Calculations on KTl2ScCl6 in Fm-3m, cubic with r²SCAN yield an electron effective mass in the lightest direction of 1.24 mₑ, a m*_e along the heaviest axis of 1.24 mₑ, an electron density-of-states effective mass of 2.423 mₑ, a splitting between the lowest and next conduction bands at the conduction band minimum of 0.25 eV, a m_h* along the lightest direction of 2.753 mₑ and a highest hole effective mass in any crystal direction of 2.753 mₑ.
With r²SCAN, we obtain for ErSeI in Pmmn an electron effective mass in the lightest direction of 0.68 mₑ, a m*_e along the heaviest axis of 1.81 mₑ, an electron density-of-states effective mass of 2.17 mₑ, a splitting between the lowest and next conduction bands at the conduction band minimum of 0.04 eV, a smallest splitting between the lowest and next conduction bands near the conduction band minimum of 0.00 eV and a m_h* along the lightest direction of 0.65 mₑ.
Calculations on beta-Ge3N4 with GGA-PBEsol yield an electron effective mass in the lightest direction of 0.23 mₑ, a m*_e along the heaviest axis of 0.28 mₑ, an electron density-of-states effective mass of 0.25 mₑ, a splitting between the lowest and next conduction bands at the conduction band minimum of 1.31 eV, a smallest splitting between the lowest and next conduction bands near the conduction band minimum of 1.21 eV and a m_h* along the lightest direction of 1.33 mₑ.
With r²SCAN, we obtain for BiI2Cl in C2/m, monoclinic an electron effective mass in the lightest direction of 0.15 mₑ, a m*_e along the heaviest axis of 14.97 mₑ, an electron density-of-states effective mass of 1.51 mₑ, a splitting between the lowest and next conduction bands at the conduction band minimum of 1.23 eV, a smallest splitting between the lowest and next conduction bands near the conduction band minimum of 0.44 eV and a m_h* along the lightest direction of 0.77 mₑ.
Calculations on LiBaSb in P63/mmc, hexagonal with r²SCAN+rVV10 yield an electron effective mass in the lightest direction of 0.315 mₑ, a m*_e along the heaviest axis of 0.841 mₑ, an electron density-of-states effective mass of 1.117 mₑ, a splitting between the lowest and next conduction bands at the conduction band minimum of 0.48 eV, a m_h* along the lightest direction of 0.337 mₑ and a highest hole effective mass in any crystal direction of 0.495 mₑ.